Computed values

Formula, Symmetry, System, Theory, Surface energy σ [J/m^2]
sodium copper telluride NaCuTe, P4/nmm, (113) face, r²SCAN+rVV10, 0.39
thallium yttrium telluride TlYTe2, R-3m, (10-14) face, r²SCAN+rVV10, 0.42
yttrium palladium silicide Y2Pd5Si2, P4/mmm, (103) face, DFT (r2SCAN), 1.45
Zr2NiAl3 intermetallic, R-3m, "(12-32) face, spin polarization neglected", DFT-PBEsol, 2.08
Sr3Ni4Zn4, Immm, "(110) surface, no spin", DFT (r2SCAN), 0.83
monoclinic nickel diphosphide, -, "(100) face, P-terminated, with Ni beneath", DFT (r2SCAN), 0.95
V3SiC, Pnma, "(102) face, Si-terminated, with V beneath", DFT (r2SCAN), 2.85
MgLaZn2In, I-4m2, "(100) surface, 8.8 Å film", PET-MAD-S 1.6 (machine-learned potential), 1.11
C3H10N2TeZn, Pbcm, "(100) surface, ending in H over CH2", r²SCAN+rVV10, 0.11
Fe8Pt, I4/mmm, (310) surface, DFT (r2SCAN), 2.44
FeN, P42/mmc, (210) surface, DFT (r2SCAN), 1.48
beryllium monosulfide (BeS), P42/mnm, (210) face, r²SCAN+rVV10, 0.72